[HSE06] Ni2AuPb (P4/mmm): lowest optical phonon at the zone centre (negative if imaginary) = 54.89 cm⁻¹
[HSE06] SnPdCa (P4/nmm, No. 129), cell parameters taken from CaNiSn: lowest optical phonon at the zone centre (negative if imaginary) = 56.72 cm⁻¹
[r2SCAN] AlPt₂CdBa (I4̄m2, No. 119), cell parameters taken from BaCdPt₂In: lowest optical phonon at the zone centre (negative if imaginary) = 52.75 cm⁻¹
[r2SCAN] Co₂YGe₂ (I4/mmm, No. 139), (001)-plane biaxial strain: +3%: lowest optical phonon at the zone centre (negative if imaginary) = 135.8 cm⁻¹
[SevenNet-l3i5 (machine-learned potential)] Zn₄Cd₃O₇ (R3m, No. 160): lowest optical phonon at the zone centre (negative if imaginary) = 25.05 cm⁻¹
[PBEsol+SOC] cubic WO₃, (111) plane strained biaxially by +3.6%, remaining dimensions unchanged: lowest optical phonon at the zone centre (negative if imaginary) = -388.9 cm⁻¹
[GFN1-xTB (tight binding)] Pt₃WS₈ (P3̄m1, No. 164) (remark: doubtful: it relaxed to a cell whose proportions differ from the given one's by over 8%): lowest optical phonon at the zone centre (negative if imaginary) = -26.82 cm⁻¹
[PBEsol] ordered MgSe₀.₅Te₀.₅ (R3̄m, No. 166), 4 GPa: lowest optical phonon at the zone centre (negative if imaginary) = 94.77 cm⁻¹
[PET-OMat-S (machine-learned potential)] half-Heusler CuMgSb, (001)-plane biaxial strain: +3%: lowest optical phonon at the zone centre (negative if imaginary) = 136.1 cm⁻¹
[PET-OMat-S (machine-learned potential)] Zn₂Cd₃Se₂Te₃ (Imm2, No. 44), (010)-plane biaxial strain: +2%: lowest optical phonon at the zone centre (negative if imaginary) = 31.40 cm⁻¹
[PBEsol] MgRaPH (P3m1, No. 156), cell parameters taken from RaMgAsH: lowest optical phonon at the zone centre (negative if imaginary) = 111.2 cm⁻¹
[HSE06] IrLiCs₂Cl₆ (Fm3̄m, No. 225): lowest optical phonon at the zone centre (negative if imaginary) = -88.94 cm⁻¹
[HISS] B11 AgTi (P4/nmm, No. 129): lowest optical phonon at the zone centre (negative if imaginary) = 90.69 cm⁻¹
[r2SCAN] Fe₂SrSiP (I4mm, No. 107), cell parameters taken from CaFe₂SiP: lowest optical phonon at the zone centre (negative if imaginary) = 187.3 cm⁻¹
[PBEsol] Cs₂GeCl₅Br (I4mm, No. 107), uniaxial strain ∥ [110]: +0.8%: lowest optical phonon at the zone centre (negative if imaginary) = 44.54 cm⁻¹
[HSE06] AlZn₂Zr₅ (I4/mmm, No. 139): lowest optical phonon at the zone centre (negative if imaginary) = 106.4 cm⁻¹